At the r²SCAN level, Co2Al2Pb [P-3m1] shows a unit cell volume of 76.84 Å³, a number of atoms in the cell of 5 and a volume per atom of 15.37 Å³.
According to GGA-PBEsol, HfZr3N4 [P4/mmm] has a volume of the unit cell of 93.58 Å³ and a number of formula units Z of 1.
At the r2SCAN+rVV10 level, Rb2HfSe3 [C2/c] shows a unit cell volume of 805.0 Å³, a number of formula units Z of 4 and a volume per atom of 33.54 Å³.
According to r²SCAN, LuRh3H4 [Pm-3m] has a cell volume of 71.04 Å³, a number of formula units Z of 1 and a volume per atom of 8.880 Å³.
According to r2SCAN+SOC, CdSnS2 [C2/m] has a unit cell volume (Z = 4) of 358.9 Å³.
At the GGA-PBEsol level, nickelous oxide [P4_2/mmc] shows a unit cell volume of 38.41 Å³ and a number of formula units Z of 2.
At the Stillinger-Weber (force field) level, CdZn4SeTe4 [R3m] shows a cell volume (hexagonal axes) of 845.4 Å³ and a number of formula units Z of 3.
At the r²SCAN level, Lu3YC3 [R3c] shows a conventional cell volume (hexagonal axes, 42 atoms) of 676.6 Å³ and a volume per atom of 16.11 Å³.